DFT results

The (10-11) surface of D019 WCo3 [P63/mmc] (ending in WCo over 2 Co) was studied in r2SCAN meta-GGA, where its direction-averaged surface stress (tensile positive) equals 1.6 N/m.

Within r²SCAN+rVV10, the (010) surface of HgZnTe2 [Pmc21] (ending in Te over Zn) is found to have a direction-averaged surface stress (tensile positive) of 0.3 N/m.

Within r²SCAN+rVV10, a (001)-oriented Cu5Sn2Te7 surface [#5] (top layer half a layer of Cu, then Te) is found to have a direction-averaged surface stress (tensile positive) of 0.1 N/m.

The (010) surface of La6PtAg5 [Cmmm] (ending in Ag over Ag and 2 La) was studied in r2SCAN meta-GGA, where its direction-averaged surface stress (tensile positive) equals 1.4 N/m.

Within r²SCAN+rVV10, the (100) surface of Ag2SnSe2S [Cmc21] (ending in Se over Ag) is found to have a direction-averaged surface stress (tensile positive) of 0.1 N/m.

a (100)-oriented LaMgNiSn2 surface [#129] (top layer LaMgNiSn2, then LaMgNiSn2) was studied in r2SCAN meta-GGA, where its direction-averaged surface stress (tensile positive) equals 0.9 N/m.

a (001)-oriented γ-tellurium dioxide surface [#19] (top layer O, then Te) was studied in r2SCAN meta-GGA, where its direction-averaged surface stress (tensile positive) equals 0.6 N/m.

a (111)-oriented Cu2InMn surface [#225] (top layer half a layer of Mn, then Cu) was studied in r2SCAN meta-GGA, where its direction-averaged surface stress (tensile positive) equals 0.2 N/m.

a (010)-oriented Ba2FeN2Ni2 surface [#64] (top layer Ba, then NiN) was studied in r2SCAN meta-GGA, where its direction-averaged surface stress (tensile positive) equals 0.2 N/m.

a (10-10)-oriented PbPdYb surface [#189] (top layer half a layer of PbPdYb, then Pb) was studied in r2SCAN meta-GGA, where its direction-averaged surface stress (tensile positive) equals 0.7 N/m.

The (011) surface of Sr2CoTeO6 [P21/c] (ending in half a plane of Co over O) was studied in r²SCAN+U, where its direction-averaged surface stress (tensile positive) equals -0.6 N/m.

a (001)-oriented AsCrO3ScSr2 surface [#129] (top layer O, then Sr) was studied in r2SCAN meta-GGA, where its direction-averaged surface stress (tensile positive) equals 1.7 N/m.

Within r²SCAN+rVV10, a (100)-oriented As4Ba4Hf surface [#137] (top layer Ba (out of BaAs), then As (out of BaAs) and Ba2HfAs2) is found to have a direction-averaged surface stress (tensile positive) of 0.2 N/m.

Within r2SCAN meta-GGA, a (100)-oriented Au3CuSc2 surface [#99] (top layer half a layer of ScCuAu, then ScAu2) is found to have a direction-averaged surface stress (tensile positive) of 0.9 N/m.

The (100) surface of Sc2MgSi2 [P4/mbm] (ending in half a plane of Mg over Si) was studied in r2SCAN meta-GGA, where its direction-averaged surface stress (tensile positive) equals 1.3 N/m.

a (101)-oriented BaGe2Ni2 surface [#139] (top layer half a layer of Ba, then Ni) was studied in r2SCAN meta-GGA, where its direction-averaged surface stress (tensile positive) equals 0.6 N/m.